LiAlSi3O8 in No. 2 was studied in r2SCAN meta-GGA, where its total magnetic moment equals 0.00 μB per formula unit.

Within DFT-LDA, intermetallic Mn5Al6 in No. 71 is found to have a total magnetic moment of 12.89 μB per formula unit.